DFT results

1. K2Fe3(P2O7)2·2H2O (P21/c): r2SCAN+U magnetic moment 0.00 μB/formula unit
2. ScPbNaO<sub>4</sub> (Pmc2<sub>1</sub>): DFT-r2SCAN magnetic moment 0.00 μB/formula unit
3. YLiGeSe<sub>4</sub> (Pnma): r2SCAN+rVV10 magnetic moment 0.00 μB/formula unit
4. Ni<sub>3</sub>Gd<sub>2</sub>B<sub>3</sub>C<sub>2</sub> (P4/nmm): DFT-r2SCAN (remark: the magnetic order is undecided) magnetic moment 14.37 μB/formula unit